Simulation summary

| Compound | Symmetry | Method | Result |
|---|---|---|---|
| Pd2GeO6 | Pnnm | r2SCAN | effective hole mass parallel to b 2.1 m0; hole effective mass along c 3.0 m0; a-axis hole effective mass 3.4 m0 |
| NiTlRbBr6 | P312 | r2SCAN+U+rVV10 | valence-band hole effective mass within the ab plane 2.7 m0 |
| V3O5F | Amm2 | r2SCAN+U | effective hole mass parallel to b 1.3 m0; hole effective mass along c 1.5 m0 |
| Ba3ZnRu2O9 | P63/mmc | r2SCAN | valence-band hole effective mass within the ab plane 8.7 m0; hole effective mass along c 3.5 m0 |
| LaCmO2Br2 | P4mm | r2SCAN+rVV10 | valence-band hole effective mass within the ab plane 6.0 m0; hole effective mass along c 23 m0 |
| Ba2Mg7F18 | P-1 | r2SCAN | effective mass of holes in a direction inclined at 9° to [110] 18 m0; effective mass of holes in a direction inclined at 19° to [1−10] 35 m0 |
| In2(C2O4)(SeO3)2·4H2O | P-1 | r2SCAN+rVV10 | effective mass of holes at 10° to the b-axis 1.3 m0; effective mass of holes in a direction inclined at 13° to [101] 2.6 m0; hole eff. mass (27° from a) 14 m0 |
| Dy2O6S | C2/c | r2SCAN | effective hole mass parallel to b 1.3 m0; hole effective mass along c 2.0 m0 |
| Al4La2Ba6O15 | P2/c | r2SCAN | hole effective mass along c 4.5 m0; a-axis hole effective mass 12 m0; effective hole mass parallel to b 32 m0 |
| GaCsCl3 | P-1 | r2SCAN+rVV10 | effective mass of holes in a direction inclined at 14° to [01−1] 1.0 m0; hole mass 14° off the bc-plane normal 6.3 m0; effective mass of holes in a direction inclined at 16° to [011] 9.0 m0 |
| CdPb2O2At2 | C2/m | r2SCAN+rVV10 | effective hole mass parallel to b 0.25 m0; hole effective mass m_h* at 12° from the (001) normal 1.7 m0; hole eff. mass (12° from a) 7.0 m0 |
| MoAlIn2O6 | R3 | r2SCAN+U | valence-band hole effective mass within the ab plane 4.2 m0; hole effective mass along c 4.8 m0 |
| θ-Al2O3 | C2/m | r2SCAN | hole mass 36° off the bc-plane normal 2.5 m0; hole band mass in a direction inclined at 36° to [001] 2.7 m0; effective hole mass parallel to b 6.2 m0 |
| C4H12AgNS5 | Cc | r2SCAN+rVV10 | hole effective mass along c 0.79 m0 |
| RhHgLiF6 | P-31c | r2SCAN | valence-band hole effective mass within the ab plane 13 m0; hole effective mass along c 6.9 m0 |
| HoKSiS4 | P21 | r2SCAN | effective hole mass parallel to b 0.99 m0; effective mass of holes in a direction inclined at 9° to [10−1] 2.7 m0; effective mass of holes in a direction inclined at 9° to [101] 9.1 m0 |
| GaMg2SbN4 | Pmn21 | r2SCAN | a-axis hole effective mass 0.75 m0; hole effective mass along c 3.4 m0; effective hole mass parallel to b 8.8 m0 |
| WMnO4 | C2/c | r2SCAN+U+rVV10 | hole mass 14° off the bc-plane normal 3.2 m0; effective hole mass parallel to b 5.3 m0; hole band mass in a direction inclined at 14° to [001] 6.4 m0 |
| Bi3S4Cl | C2/m | r2SCAN+rVV10 | effective hole mass parallel to b 0.23 m0; a-axis hole effective mass 0.37 m0; out-of-plane hole effective mass (⊥ ab) 1.2 m0 |
| C13H9BCl3N | P-1 | r2SCAN+rVV10 | effective mass of holes in a direction inclined at 21° to [11−1] 12 m0; effective mass of holes in a direction inclined at 15° to [101] 22 m0; hole mass 14° off the bc-plane normal 23 m0 |
| AsP5 | Cm | r2SCAN+rVV10 | hole effective mass m_h* at 6° from the (001) normal 0.22 m0; hole eff. mass (6° from a) 0.50 m0; effective hole mass parallel to b 1.6 m0 |
| C17H14CuN3S | P-1 | r2SCAN+rVV10 | a-axis hole effective mass 1.8 m0 |
| NdHO | P4/nmm | r2SCAN | valence-band hole effective mass within the ab plane 0.82 m0; hole effective mass along c 0.48 m0 |
| CrNpF6 | R-3 | r2SCAN+U | valence-band hole effective mass within the ab plane 32 m0; hole effective mass along c 24 m0 |